Within r2SCAN+U, Mn4O8Zn (R-3m, no. 166) is found to have a hull distance of 102 meV per atom and a density of 4.65 g/cm³.

A neutral indium vacancy defect in defect chalcopyrite zinc indium selenide (site 2c at 0 0.5 0.25, In-rich) was studied in r2SCAN+rVV10, where its defect formation energy without geometry optimisation equals 4.95 eV and its change in net magnetisation equals 1 μ_B.

An oxygen vacancy defect in Al2Ca4O11Si2 (C2, no. 5) (site 4c at 0.22 0.23 0.99) was studied in r2SCAN with HSE06 band edges (remark: further charges may be stable), where its (+/2+) level relative to the valence band maximum equals 3.67 eV, its (+/2+) level's depth below the conduction band minimum equals 2.90 eV, its (0/+) level relative to the valence band maximum equals 4.25 eV and its (0/+) level's depth below the conduction band minimum equals 2.32 eV.

CsCl-type thallium monobromide (Pm-3m, no. 221) was studied in vdW-DF2, where its calculated direct gap E_g^dir equals 2.10 eV. Experimentally, TlBr (Pm-3m) has a smallest direct gap of 3.02 eV.

Fe2Pt9Ru (P4/mmm, no. 123) was studied in r2SCAN, where its shortest Fe–Pt bond length equals 2.73 Å, its distance between nearest platinum atoms equals 2.74 Å and its shortest Ru–Pt bond length equals 2.76 Å.

Ba3Mn2O6 (I4/mmm, no. 139) was studied in r2SCAN+U, where its logarithmic volume derivative of the magnetic moment equals 0.32 and its incompressibility K equals 102 GPa.

Within r2SCAN+rVV10, Na3PaSn2Te6 (C2/m, no. 12) is found to have a n(Te 5s) per atom summed over filled states of 1.7, an occupied Te 5s band centre relative to the VBM of -10.69 eV, a n(Te 5p) per atom summed over filled states of 4.5 and an occupied Te 5p band centre relative to the VBM of -2.13 eV.

La2O6RuZn (R-3, no. 148) (at 300 K) was studied in r2SCAN, where its C_V equals 2.78 MJ/(m³ K).

Within r2SCAN+rVV10, a (0001) slab of Bi2S4Sn (R-3m, no. 166) is found to have an E_surf of 0.14 J m⁻².

C2H7N4NaO2 (Pnma, no. 62) was studied in r2SCAN+rVV10, where its EFG tensor eigenvalue V_zz for Na equals -0.47 ×10²¹ V/m², its η of the EFG at Na equals 0.56, its magnitude of e²qQ/h at the Na site equals 1.18 MHz, its highest NQR transition frequency for Na equals 0.618 MHz, its EFG tensor eigenvalue V_zz for O equals -13.6 ×10²¹ V/m² and its η of the EFG at O equals 0.83.

Rb6Si10O23 (Amm2) was studied in r2SCAN, where its hull distance equals 7 meV per atom, its cohesive energy (E_coh) equals 5.81 eV/atom and its density equals 3.09 g/cm³.

Within HSE06+D3(BJ), C8H28F6N2O4V2 (P-1, no. 2) (at 1 GPa) is found to have a net magnetization of 0.04 μB/atom.

CeO5Te (C2/c, no. 15) was studied in r2SCAN, where its average Bader charge of Ce equals 2.50 e, its average Bader charge of Te equals 3.51 e and its average Bader charge of O equals -1.20 e.

Cl6NdPr (P-6, no. 174) was studied in r2SCAN+rVV10 (remark: 4f levels left out), where its hull distance equals 1 meV per atom and its density equals 4.07 g/cm³.

Within MS-B86bl, OZr2 (P42/mnm, no. 136) is found to have an average volume per atom of 16.1 Å³/atom.

Within r2SCAN, Al3CuLa4 (P4/mmm, no. 123) is found to have a net magnetization of 0.00 μB/atom.

Y2Ag2Te3S (Cm) was studied in r2SCAN and r2SCAN+rVV10, where its static dielectric constant κ equals 18.8.

Ir2LaZr2 (I4/mmm, no. 139) was studied in LDA (VWN), where its density of states N(E) averaged over approximately E_F ± 0.2 eV equals 0.771 states/eV per atom.

C6H4Cl2N2NiS (Pmma, no. 51) was studied in r2SCAN+rVV10, where its hole effective mass along b equals 0.86 m0 and its effective hole mass parallel to a equals 5.5 m0.

Within r2SCAN+rVV10, At2Pb3Po2 (C2/m, no. 12) is found to have an EFG tensor eigenvalue V_zz for Po of -9.33 ×10²¹ V/m², a η of the EFG at Po of 0.22, an EFG tensor eigenvalue V_zz for At of 27.0 ×10²¹ V/m² and a η of the EFG at At of 0.26.

amorphous Ni–Zr–W–N (55 at.% Ni, 26 at.% Zr, 9 at.% W and 10 at.% N) was studied in r2SCAN (remark: a learned potential made the glass), where its harmonic vibrational heat capacity per unit mass at 100 K equals 0.193 J/(g K), its harmonic vibrational heat capacity per unit mass at 150 K equals 0.250 J/(g K), its harmonic vibrational heat capacity per unit mass at 200 K equals 0.280 J/(g K), its harmonic vibrational heat capacity per unit mass at 250 K equals 0.297 J/(g K), its harmonic vibrational heat capacity per unit mass at 300 K equals 0.308 J/(g K) and its harmonic vibrational heat capacity per unit mass at 400 K equals 0.320 J/(g K).

Ca2OSb2Sr2 (I4/mmm, no. 139) (at 300 K) was studied in r2SCAN+rVV10, where its 50% thermal conductivity accumulation frequency equals 56 cm^-1 and its 90% thermal conductivity accumulation frequency equals 182 cm^-1.

FeV11 (Immm, no. 71) was studied in r2SCAN, where its density equals 6.52 g/cm³.

Within r2SCAN, Ba2Ge2In (C2/m, no. 12) is found to have a σ_abs/V for a small spherical nanoparticle in water at λ = 400–700 nm of 13 μm²/μm³ and a σ_abs/V for a small spherical nanoparticle in water at λ = 700–1350 nm of 5.9 μm²/μm³.